First-principles data

* LaAs₂P₃ (P2₁/m): HSE06 hybrid DFT cell volume 272.6 Å³, number of formula units Z 2, volume per atom 22.72 Å³
* Zn₂V₃LiB₄ (Pmmm): r2SCAN meta-GGA cell volume 101.0 Å³, number of formula units Z 1
* NiMnSe₂ (P3̄m1): MACE-MPA-0 (machine-learned potential) unit cell volume 69.46 Å³, number of formula units Z 1
* Y₂MgS₄ (P6̄m2): PET-OMat-S (machine-learned potential) volume of the unit cell (Z = 1) 198.2 Å³
* Al₂Ta (P6₂22): PET-OMat-S (machine-learned potential) volume of the conventional unit cell 151.3 Å³, number of atoms in the cell 9, volume per atom 16.81 Å³
* AgPd₂W (P4/mmm): optB88-vdW unit cell volume 64.07 Å³, number of formula units Z 1
* InBAl₂As₄ (Pm): DFT-LDA cell volume V (Z = 1) 168.3 Å³
* MnAs₂O₄ (P2₁/c): r2SCAN+U+rVV10 unit cell volume (28 atoms) 419.4 Å³